Task: estimate the r2SCAN meta-GGA result for LaRu2Al2B in P4/mmm, No. 123.
Answer: bare plasma frequency ωpl 3.08 eV, Fermi velocity vF (rms) 4.40 ×10⁵ m/s, resistivity–mean free path product (ρλ) 24.1 ×10⁻¹⁶ Ω m², lowest free-carrier plasma energy 2.77 eV, maximum plasma energy ħω_p 3.63 eV and ρ0λ along the best axis 19.4 ×10⁻¹⁶ Ω m²

Q: What does r2SCAN meta-GGA give for Ti2WAu in P4/mmm, No. 123?
A: The bare plasma frequency ωpl is 4.45 eV, the Fermi velocity vF (rms) is 3.91 ×10⁵ m/s, the resistivity–mean free path product (ρλ) is 10.3 ×10⁻¹⁶ Ω m², the lowest free-carrier plasma energy is 3.90 eV, the maximum plasma energy ħω_p is 4.70 eV and the ρ0λ along the best axis is 9.54 ×10⁻¹⁶ Ω m².

Q: What does r2SCAN meta-GGA give for HfZrCo2Ir2Zn2 in P-4m2, No. 115?
A: The bare plasma frequency ωpl is 3.00 eV, the Fermi velocity vF (rms) is 3.80 ×10⁵ m/s, the resistivity–mean free path product (ρλ) is 21.9 ×10⁻¹⁶ Ω m², the lowest free-carrier plasma energy is 1.95 eV, the maximum plasma energy ħω_p is 3.41 eV and the ρ0λ along the best axis is 17.6 ×10⁻¹⁶ Ω m².

Q: What does r2SCAN meta-GGA give for BaCrS3 in Cm, No. 8?
A: The bare plasma frequency ωpl is 0.94 eV, the Fermi velocity vF (rms) is 1.06 ×10⁵ m/s, the resistivity–mean free path product (ρλ) is 68.2 ×10⁻¹⁶ Ω m², the lowest free-carrier plasma energy is 0.61 eV, the maximum plasma energy ħω_p is 1.26 eV and the ρ0λ along the best axis is 44.4 ×10⁻¹⁶ Ω m².

Q: What does r2SCAN meta-GGA give for Ti5VCo4 in P4/mmm, No. 123?
A: The bare plasma frequency ωpl is 3.35 eV, the Fermi velocity vF (rms) is 2.96 ×10⁵ m/s, the resistivity–mean free path product (ρλ) is 14.8 ×10⁻¹⁶ Ω m², the lowest free-carrier plasma energy is 2.21 eV, the maximum plasma energy ħω_p is 3.79 eV and the ρ0λ along the best axis is 11.8 ×10⁻¹⁶ Ω m².

Q: What does r2SCAN meta-GGA give for Ti3GaC in Pmmn, No. 59?
A: The bare plasma frequency ωpl is 2.42 eV, the Fermi velocity vF (rms) is 2.61 ×10⁵ m/s, the resistivity–mean free path product (ρλ) is 24.4 ×10⁻¹⁶ Ω m², the lowest free-carrier plasma energy is 1.79 eV, the maximum plasma energy ħω_p is 3.10 eV and the ρ0λ along the best axis is 17.2 ×10⁻¹⁶ Ω m².

Task: estimate the r2SCAN meta-GGA result for Hf4Ni3Ir in Pmm2.
Answer: bare plasma frequency ωpl 3.41 eV, Fermi velocity vF (rms) 3.42 ×10⁵ m/s, resistivity–mean free path product (ρλ) 15.6 ×10⁻¹⁶ Ω m², lowest free-carrier plasma energy 3.27 eV, maximum plasma energy ħω_p 3.55 eV and ρ0λ along the best axis 15.1 ×10⁻¹⁶ Ω m²

Q: What does r2SCAN meta-GGA give for TiRh6Ga in P4/mmm, No. 123?
A: The bare plasma frequency ωpl is 4.29 eV, the Fermi velocity vF (rms) is 3.48 ×10⁵ m/s, the resistivity–mean free path product (ρλ) is 10.5 ×10⁻¹⁶ Ω m², the lowest free-carrier plasma energy is 4.19 eV, the maximum plasma energy ħω_p is 4.49 eV and the ρ0λ along the best axis is 9.51 ×10⁻¹⁶ Ω m².

Q: What does r2SCAN meta-GGA give for HfRu4Ga3 in Pmmm, No. 47?
A: The bare plasma frequency ωpl is 4.80 eV, the Fermi velocity vF (rms) is 4.15 ×10⁵ m/s, the resistivity–mean free path product (ρλ) is 10.6 ×10⁻¹⁶ Ω m², the lowest free-carrier plasma energy is 3.67 eV, the maximum plasma energy ħω_p is 6.03 eV and the ρ0λ along the best axis is 6.89 ×10⁻¹⁶ Ω m².

Task: estimate the r2SCAN meta-GGA result for SrIrPdGa2 in I-4m2.
Answer: bare plasma frequency ωpl 4.27 eV, Fermi velocity vF (rms) 5.75 ×10⁵ m/s, resistivity–mean free path product (ρλ) 16.3 ×10⁻¹⁶ Ω m², lowest free-carrier plasma energy 3.77 eV, maximum plasma energy ħω_p 5.12 eV and ρ0λ along the best axis 12.5 ×10⁻¹⁶ Ω m²

Q: What does r2SCAN meta-GGA give for Sc2FeAl8 in P4/mmm, No. 123?
A: The bare plasma frequency ωpl is 3.27 eV, the Fermi velocity vF (rms) is 4.73 ×10⁵ m/s, the resistivity–mean free path product (ρλ) is 23.6 ×10⁻¹⁶ Ω m², the lowest free-carrier plasma energy is 3.19 eV, the maximum plasma energy ħω_p is 3.31 eV and the ρ0λ along the best axis is 23.2 ×10⁻¹⁶ Ω m².

Q: What does r2SCAN meta-GGA give for Mg8Rh2Bi3 in Cmmm, No. 65?
A: The bare plasma frequency ωpl is 3.26 eV, the Fermi velocity vF (rms) is 5.68 ×10⁵ m/s, the resistivity–mean free path product (ρλ) is 28.4 ×10⁻¹⁶ Ω m², the lowest free-carrier plasma energy is 2.09 eV, the maximum plasma energy ħω_p is 3.86 eV and the ρ0λ along the best axis is 22.2 ×10⁻¹⁶ Ω m².

Task: estimate the r2SCAN meta-GGA result for La8Y2Mg in C2/m.
Answer: bare plasma frequency ωpl 2.30 eV, Fermi velocity vF (rms) 2.34 ×10⁵ m/s, resistivity–mean free path product (ρλ) 23.4 ×10⁻¹⁶ Ω m², lowest free-carrier plasma energy 2.10 eV, maximum plasma energy ħω_p 2.54 eV and ρ0λ along the best axis 19.5 ×10⁻¹⁶ Ω m²

Task: estimate the r2SCAN meta-GGA result for In7Ga2Sn2 in C2/m.
Answer: bare plasma frequency ωpl 7.37 eV, Fermi velocity vF (rms) 11.1 ×10⁵ m/s, resistivity–mean free path product (ρλ) 10.6 ×10⁻¹⁶ Ω m², lowest free-carrier plasma energy 6.43 eV, maximum plasma energy ħω_p 8.07 eV and ρ0λ along the best axis 9.15 ×10⁻¹⁶ Ω m²

Q: What does r2SCAN meta-GGA give for Ni6ZnB3 in Cmc21, No. 36?
A: The bare plasma frequency ωpl is 2.61 eV, the Fermi velocity vF (rms) is 2.63 ×10⁵ m/s, the resistivity–mean free path product (ρλ) is 20.3 ×10⁻¹⁶ Ω m², the lowest free-carrier plasma energy is 1.94 eV, the maximum plasma energy ħω_p is 2.93 eV and the ρ0λ along the best axis is 16.7 ×10⁻¹⁶ Ω m².

Task: estimate the r2SCAN meta-GGA result for Cu3Ag in P4/mmm, No. 123.
Answer: bare plasma frequency ωpl 8.32 eV, Fermi velocity vF (rms) 11.1 ×10⁵ m/s, resistivity–mean free path product (ρλ) 8.16 ×10⁻¹⁶ Ω m², lowest free-carrier plasma energy 8.08 eV, maximum plasma energy ħω_p 8.78 eV and ρ0λ along the best axis 8.07 ×10⁻¹⁶ Ω m²